According to PBEsol, CuAs2O4 (P42/mbc) has a unit cell volume of 420.0 Å³ and a number of formula units Z of 4.

According to PBE, 312 MAX phase Ti3C2Sn has a volume of the conventional unit cell of 160.6 Å³ and a number of atoms in the cell of 12.

According to revTPSS, MgLaAu2Zn2 (P-3m1) has a cell volume V (Z = 1) of 118.8 Å³.

At the LDA level, Cu3S2Se (P-6m2) shows a volume of the unit cell of 203.3 Å³ and a number of atoms in the cell of 12.

At the PET-OMat-S (machine-learned potential) level, SnPb2Si (R3m) shows a conventional cell volume (hexagonal axes) of 851.8 Å³ and a number of formula units Z of 6.

According to PET-OMat-S (machine-learned potential), InGa4P2Sb3 (R3m) has a unit-cell volume (hexagonal axes) of 821.9 Å³, a number of formula units Z of 3 and a volume per atom of 27.40 Å³.

At the r2SCAN level, La4Co3Ge8 (Pmm2) shows a conventional cell volume (15 atoms) of 307.3 Å³.

According to r2SCAN+rVV10, LaAuS (R-3m) has a unit cell volume (hexagonal axes, 18 atoms) of 459.9 Å³.

According to rMS-RPBEl, Cs2YbCl4 (I4/mmm) has a volume of the unit cell of 540.0 Å³ and a number of formula units Z of 2.

At the r2SCAN+rVV10 level, Nb2Sn3S3Se7 (P3m1) shows a cell volume V of 356.0 Å³ and a number of atoms in the cell of 15.

At the rSCAN level, InGaSe2 (P42/m) shows a cell volume V of 299.6 Å³ and a number of formula units Z of 2.

At the r2SCAN level, Rb3EuF6 (R-3m) shows a conventional cell volume (hexagonal axes, Z = 3) of 704.7 Å³.